| Compound | Symmetry | System | Functional | Remark | Result |
|---|---|---|---|---|---|
| IrFeCa | Imma | - | r2SCAN | - | Vzz(Ca) -0.25 ×10²¹ V/m²; (Vxx − Vyy)/Vzz at the Ca site 0.61; Ca NQCC (absolute value) 0.249 MHz; frequency of the uppermost Ca NQR line 0.051 MHz; Vzz(Fe) -7.15 ×10²¹ V/m²; (Vxx − Vyy)/Vzz at the Fe site 0.54 |
| α-sodium manganese(III) oxide | - | - | r²SCAN+U | - | Mn NQCC (absolute value) 21.9 MHz; frequency of the uppermost Mn NQR line 6.15 MHz; Vzz(O) -2.79 ×10²¹ V/m²; (Vxx − Vyy)/Vzz at the O site 0.71; O NQCC (absolute value) 1.73 MHz; frequency of the uppermost O NQR line 0.480 MHz |
| NiPr2O4 | Cmce | - | r²SCAN+U | - | K0 149 GPa |
| InZnCl3 | P1 | - | r²SCAN+rVV10 shifted to the HSE06 gap | - | refractive index extrapolated to infinite wavelength 1.97; high-frequency dielectric constant 3.89; n(589 nm) 2.04; zero-frequency electronic birefringence Δn(0) 0.030; Δn(589 nm) 0.034; Abbe number Vd 19 |
| amorphous PbO-doped TiO2 (21 mol% PbO) | - | - | r²SCAN+rVV10 | a learned potential made the glass; this method failed its lab check; its conductivities tend to be low | Allen-Feldman thermal conductivity at 100 K 0.415 W/(m·K); Allen-Feldman thermal conductivity at 150 K 0.605 W/(m·K); Allen-Feldman thermal conductivity at 200 K 0.743 W/(m·K); Allen-Feldman thermal conductivity at 250 K 0.841 W/(m·K); Allen-Feldman thermal conductivity at 400 K 1.00 W/(m·K); Allen-Feldman thermal conductivity at 500 K 1.05 W/(m·K) |
| rock-salt MgSe | Fm-3m | (311) surface, ending in half a plane of Se over Mg, from the bulk band edges | r2SCAN | - | valence band maximum below the vacuum level 6.1 eV |
| AlTl2RbF6 | R-3m | - | r2SCAN | - | hull distance 2 meV per atom; cohesive energy 4.34 eV atom⁻¹; density 5.77 g cm⁻³; formation energy E_f calculated with spin–orbit coupling (SOC) -2.923 eV atom⁻¹ |
| WBa2O3F4 | Cc | - | r2SCAN | - | high-frequency dielectric constant 2.99; ionic permittivity 11.3; refr. index 1.73; birefringence magnitude 0.135; reflectance in the transparent region below the gap 0.072; electronic part of the polarisability (αel) 15.0 Å³ per formula unit |
| BiScV2O8 | P-3m1 | holes | HSE06 with spin–orbit coupling | - | Seebeck coefficient α for a doping density of 1e+18/cm³ at 600 K 739 uV/K; Seebeck coefficient α for a doping density of 1e+19/cm³ at 600 K 540 uV/K; Seebeck coefficient α for a doping density of 1e+20/cm³ at 600 K 343 uV/K; Seebeck coefficient α for a doping density of 1e+21/cm³ at 600 K 151 uV/K |
| Ba3Y3ScSe8 | R-3m | - | r²SCAN+rVV10 | - | real permittivity ε′ at 633 nm 3.8; imaginary part of the relative permittivity at 633 nm 0.66 |
| AlMnRuZr | F-43m | +1.6% uniaxial strain along [001], other dimensions held | LDA | - | total magnetic moment per atom 0.5 μB per atom |
| Cu3Pt3Ni2 | Immm | - | r2SCAN | - | DOS(EF) 0.71 per eV per atom |